Calculated properties

Within r²SCAN, K2PbGeO4 (space group Pmn21) is found to have an energy of formation of -1.73 eV per atom.
Within r²SCAN, Fr<sub>2</sub>(NO<sub>2</sub>)(NO<sub>3</sub>) (space group Ima2) is found to have an electron mass (along c) of 3.1 m_e, an electron mass (along a) of 8.0 m_e and an electron mass (along b) of 15 m_e.
Ba<sub>5</sub>Pt<sub>2</sub>AlO<sub>11</sub> (space group Pnma) was studied in r²SCAN, where its states at Fermi level with spin-orbit coupling equals 0.34 per eV per atom.
NaTl<sub>3</sub>Cu<sub>4</sub>Te<sub>2</sub>O<sub>12</sub> (space group C2/m) (T/K = 300) was studied in r²SCAN, where its lattice thermal conductivity (a) equals 0.38 W/(m K), its lattice thermal conductivity (b) equals 0.90 W/(m K) and its lattice thermal conductivity (c) equals 1.2 W/(m K).
BeGeO3 (space group Aem2) was studied in r²SCAN, where its calculated band gap equals 4.65 eV.
Within r2SCANh, LaCrSbO<sub>6</sub> (space group Cc) is found to have a volume of 13.2 Å³ per atom.
Within r²SCAN, Pr2Te4O11 (space group C2/c) (at 300 K) is found to have a frequency below which heat is carried in 100 nm grains (50%) of 46 cm-1 and a frequency below which heat is carried in 100 nm grains (90%) of 182 cm-1.
CsCaPdF<sub>6</sub> (space group Imma) was studied in r²SCAN, where its mean Bader charge (Cs) equals 0.94 e, its mean Bader charge (Ca) equals 1.71 e, its mean Bader charge (Pd) equals 1.59 e and its mean Bader charge (F) equals -0.71 e.
Within HSE, SrMn<sub>2</sub>F<sub>6</sub> (space group P-31m) is found to have a lowest optical phonon at the zone centre (negative if imaginary) of 94.99 cm⁻¹.
MoCo<sub>3</sub>Si<sub>5</sub> (space group P3m1) was studied in r²SCAN, where its energy of formation equals -0.36 eV per atom.
HfSi<sub>5</sub>N<sub>8</sub> (space group I-4) was studied in DD-RSH-CAM, where its calculated smallest direct gap equals 5.381 eV.
Ag<sub>3</sub>Zn (space group Pmmn) was studied in r²SCAN, where its electrons per atom (filled shells, Ag 4d) equals 9.9, its band centre from the Fermi level (filled shells, Ag 4d) equals -5.03 eV, its electrons per atom (filled shells, Zn 3d) equals 10 and its band centre from the Fermi level (filled shells, Zn 3d) equals -7.69 eV.
MnScCl<sub>5</sub> (space group C2/c) was studied in r2SCAN+U+rVV10, where its quadrupole coupling size (Sc) equals 7.19 MHz and its highest NQR line (Sc) equals 1.47 MHz.
Zr<sub>9</sub>Mo<sub>4</sub>Ni (space group P6<sub>3</sub>/mmc) was studied in r²SCAN, where its volume equals 20.2 Å³ per atom.
Within PBEsol+U, BiCu2NdO2Se2 (space group P4mm, #99) (remark: doubtful) is found to have a calculated band gap of 0.40 eV.
Within r2SCAN+rVV10, cubic HfRu(100)/orthorhombic AgCu<sub>2</sub>PS<sub>4</sub>(110) is found to have a shortest distance across of 2.48 Å and an interface dipole of -0.243 eV.
YW<sub>2</sub>O<sub>6</sub> (space group C2/m) was studied in r2SCAN+U, where its bulk modulus equals 148 GPa.
α-V<sub>3</sub>S(101)/TiO<sub>2</sub>(101) [P4<sub>2</sub>/mnm] was studied in r2SCAN+rVV10, where its shortest distance across equals 1.92 Å and its interface dipole equals -0.63 eV.
Within r²SCAN, NdSc<sub>7</sub>Hf<sub>8</sub>N<sub>16</sub> (space group R-3m) is found to have an energy of formation of -2.04 eV per atom.
Within TASK, CsRhS<sub>2</sub> (space group R-3m) is found to have a hole mass (harmonic mean over directions) of 1.050 m_e.
Within GGA-PBEsol, TiAg (space group P-3m1) (periodic 2/2 multilayer) is found to have a density of states within about 0.4 eV of the Fermi level of 0.908 states/eV per atom, a Drude plasma energy (mean over directions) of 2.990 eV, a Drude plasma energy (in the basal plane) of 2.990 eV, a Drude plasma energy (along c) of 2.990 eV, a resistivity times mean free path, ρλ (mean over directions) of 15.47 10⁻¹⁶ Ω m² and a resistivity times mean free path, ρλ (in the basal plane) of 15.32 10⁻¹⁶ Ω m².
Within r2SCAN+rVV10, AgZnInSe<sub>3</sub> (space group Cm) is found to have an elastic constant (C11) of 94.7 GPa, an elastic constant (C12) of 37.9 GPa, an elastic constant (C13) of 46.2 GPa, an elastic constant (C22) of 83.9 GPa, an elastic constant (C23) of 47.0 GPa and an elastic constant (C33) of 81.1 GPa.
NH<sub>4</sub>I<sub>3</sub> (space group Pnma) was studied in r2SCAN+rVV10, where its mean Bader basin volume (N) equals 16.2 Å³, its mean Bader basin volume (H) equals 3.3 Å³ and its mean Bader basin volume (I) equals 45.8 Å³.
Within r2SCAN+rVV10, AlCl3 (space group C2/m) (at 600 K) is found to have a cubic forces at classical thermal displacements percent of harmonic of 21, a four phonon percent of heat carrying phonons scattering of 12 and a tunnelling percent of conductivity of 9.
Within r²SCAN, TiFeRhAl (space group F-43m) is found to have a calculated band gap of 0.38 eV.
Within HSE06 + spin-orbit coupling, holes in Ag<sub>2</sub>CdSnS<sub>4</sub> (space group I-42m) is found to have a highest power factor over relaxation time (with a coefficient of at least 100 microvolt per K, 300 K) of 10 ×10¹⁰ W/(m K² s).
CrPS<sub>4</sub> (space group C2/m) was studied in r2SCAN+rVV10 and PBEsol+U, where its strongest infrared line equals 503 cm-1, its strongest infrared line's intensity equals 662 km/mol, its total infrared intensity equals 1944 km/mol and its highest polar longitudinal frequency equals 618 cm-1.
Within r²SCAN, BaCuIn2Ge (space group I4mm) is found to have a resistivity at 300 K of 21.0 μΩ cm.
Ba<sub>3</sub>Rh<sub>3</sub>Sn (space group Cmcm) was studied in r²SCAN, where its states at Fermi level with spin-orbit coupling equals 0.61 per eV per atom.
Y<sub>5</sub>In<sub>2</sub>Bi<sub>2</sub> (space group Cmce) was studied in r2SCAN+rVV10, where its electrons per atom (filled shells, Bi 6s) equals 1.6, its band centre from the Fermi level (filled shells, Bi 6s) equals -11.28 eV, its electrons per atom (filled shells, Bi 6p) equals 3.8 and its band centre from the Fermi level (filled shells, Bi 6p) equals -2.81 eV.
Mg<sub>4</sub>AgZn (space group I422) was studied in r²SCAN, where its electrons per atom (filled shells, Ag 4d) equals 9.9, its band centre from the Fermi level (filled shells, Ag 4d) equals -5.73 eV, its electrons per atom (filled shells, Zn 3d) equals 10 and its band centre from the Fermi level (filled shells, Zn 3d) equals -7.74 eV.
cubic GaSb(110)/tetragonal ZnSnAs<sub>2</sub>(110) was studied in HSE (remark: not checked against measurements), where its valence offset (film less substrate) equals 0.56 eV and its conduction offset (film less substrate) equals 0.55 eV.